Computed values

| formula | method | result |
|---|---|---|
| NiTe2(0001) (P-3m1)/SrGa2Te4(110) (Cccm) stack, fit 2 | r²SCAN+rVV10 | closest atomic contact across the interface 2.73 Å; interface dipole -0.476 eV |
| CoSb3(110) (Im-3)/RbLaSe2(10-14) (R-3m) stack | r²SCAN+rVV10 | closest atomic contact across the interface 2.31 Å |